DFT results

orthorhombic AlPtRuSc in Pmmm by r2SCAN → nearest neighbours (Pt–Al) 2.69 Å, nearest neighbours (Sc–Ru) 2.69 Å
KF3 in P212121 by r2SCAN → nearest neighbours (F–F) 1.69 Å, nearest neighbours (K–F) 2.63 Å